Calculated properties

When Y2In3SnTe6 (C2/m, #12) is calculated with r2SCAN+rVV10, the states at Fermi level with spin-orbit coupling is 0.30 per eV per atom. We ran r²SCAN on SrAu8Al4 (I4/mmm) and found that its states at Fermi level with spin-orbit coupling is 0.34 per eV per atom. We ran r²SCAN on ZrNi4Pt (F-43m) and found that its states at Fermi level with spin-orbit coupling is 0.69 per eV per atom and its cohesive energy with spin-orbit coupling is 5.33 eV/atom. We ran r²SCAN on CaPtRhO6 (P-31c, #163) and found that its states at Fermi level with spin-orbit coupling is 0.13 per eV per atom and its cohesive energy with spin-orbit coupling is 4.54 eV/atom. When Co13Pt3 (P-6m2) is calculated with r²SCAN, the states at Fermi level with spin-orbit coupling is 0.83 per eV per atom and the cohesive energy with spin-orbit coupling is 4.77 eV/atom. When Dy9Sb5O5 (P4/n, #85) is calculated with r²SCAN, the states at Fermi level with spin-orbit coupling is 0.23 per eV per atom. When La7Ir5In6Ge3 (P-6, #174) is calculated with r²SCAN, the states at Fermi level with spin-orbit coupling is 0.74 per eV per atom. When Zr3TiBi2 (Immm, #71) is calculated with r²SCAN, the states at Fermi level with spin-orbit coupling is 0.40 per eV per atom. When BaMg2Sn4 (Immm, #71) is calculated with r²SCAN, the states at Fermi level with spin-orbit coupling is 0.26 per eV per atom. We ran r²SCAN on Li3CuU2Se6 (P-1, #2) and found that its states at Fermi level with spin-orbit coupling is 0.18 per eV per atom. We ran r²SCAN on Y10Sn3Sb3 (P-62m, #189) and found that its states at Fermi level with spin-orbit coupling is 0.64 per eV per atom. When Sc6BiSb3As2 (C2/m, #12) is calculated with r²SCAN, the states at Fermi level with spin-orbit coupling is 0.16 per eV per atom. We ran r²SCAN on SrNiIrSi2 (I-4m2, #119) and found that its states at Fermi level with spin-orbit coupling is 0.47 per eV per atom. When BiCu3Se4 (Pmn21, #31) is calculated with r²SCAN, the states at Fermi level with spin-orbit coupling is 0.73 per eV per atom. When CaY5Te6 (C2/m) is calculated with r2SCAN+rVV10, the states at Fermi level with spin-orbit coupling is 0.47 per eV per atom. When Mg2Hg2IO6 (C2/m) is calculated with r²SCAN, the states at Fermi level with spin-orbit coupling is 0.05 per eV per atom. When AuSnIrS3 (Cmcm, #63) is calculated with r²SCAN, the states at Fermi level with spin-orbit coupling is 0.30 per eV per atom. When CrRh4Pt4 (I4/mmm) is calculated with r²SCAN, the states at Fermi level with spin-orbit coupling is 1.06 per eV per atom and the cohesive energy with spin-orbit coupling is 5.16 eV/atom. When Ba8PdPt3 (R-3m, #166) is calculated with r2SCAN+rVV10, the states at Fermi level with spin-orbit coupling is 0.45 per eV per atom. We ran r²SCAN on Li2RaZn2Ge2 (R-3m, #166) and found that its states at Fermi level with spin-orbit coupling is 0.24 per eV per atom. When MnPd4Sb (C2/m, #12) is calculated with r²SCAN, the states at Fermi level with spin-orbit coupling is 0.44 per eV per atom. We ran r²SCAN on SrPt2Sb2 (P4/nmm, #129) and found that its states at Fermi level with spin-orbit coupling is 0.50 per eV per atom. We ran r²SCAN on ScCoIrGa (F-43m, #216) and found that its states at Fermi level with spin-orbit coupling is 0.29 per eV per atom. We ran r2SCAN+rVV10 on PtAsS4 (C2/m, #12) and found that its states at Fermi level with spin-orbit coupling is 0.54 per eV per atom.